Computed values

Within r2SCAN meta-GGA, Al10Si2O19 (space group Pm) is found to have an elastic constant C44 of 87.3 GPa, an elastic constant C55 of 70.1 GPa, an elastic constant C66 of 69.5 GPa, an elastic constant C15 of 6.4 GPa, an elastic constant C25 of -3.6 GPa and an elastic constant C35 of 9.0 GPa.

Ni5Cu4 (space group I4/mmm) was studied in r2SCAN meta-GGA, where its elastic constant C11 equals 328 GPa, its elastic constant C12 equals 84.7 GPa, its elastic constant C13 equals 166 GPa, its elastic constant C33 equals 253 GPa, its elastic constant C44 equals 114 GPa and its elastic constant C66 equals 39.9 GPa.

Within r²SCAN+rVV10, ordered Sn0.25Ge0.75Se (space group Pm) is found to have an elastic constant C11 of 36.7 GPa, an elastic constant C12 of 34.0 GPa, an elastic constant C13 of 11.1 GPa, an elastic constant C22 of 86.3 GPa, an elastic constant C23 of 11.1 GPa and an elastic constant C33 of 50.4 GPa.

Within r2SCAN meta-GGA, Y5CuS4 (space group C2/m) is found to have an elastic constant C44 of 46.2 GPa, an elastic constant C55 of 54.0 GPa, an elastic constant C66 of 75.9 GPa, an elastic constant C15 of -7.8 GPa, an elastic constant C25 of -19.5 GPa and an elastic constant C35 of 20.7 GPa.

ScHf4S8 (space group R-3m) was studied in r2SCAN meta-GGA, where its elastic constant C11 equals 165 GPa, its elastic constant C12 equals 36.0 GPa, its elastic constant C13 equals 36.7 GPa, its elastic constant C33 equals 94.5 GPa, its elastic constant C44 equals 41.2 GPa and its elastic constant C14 equals -10.8 GPa.

Within r2SCAN meta-GGA, CdSiAsP (space group Cc) is found to have an elastic constant C46 of -0.4 GPa.

Mn2SiF8 (space group C2/m) was studied in r²SCAN+U, where its elastic constant C44 equals 20.2 GPa, its elastic constant C55 equals 35.1 GPa, its elastic constant C66 equals 12.6 GPa, its elastic constant C15 equals -20.0 GPa, its elastic constant C25 equals 14.0 GPa and its elastic constant C35 equals -24.3 GPa.

Sr3Y3ScTe8 (space group R-3m) was studied in r²SCAN+rVV10, where its elastic constant C11 equals 79.7 GPa, its elastic constant C12 equals 22.3 GPa, its elastic constant C13 equals 32.0 GPa, its elastic constant C33 equals 66.6 GPa, its elastic constant C44 equals 36.7 GPa and its elastic constant C14 equals -15.4 GPa.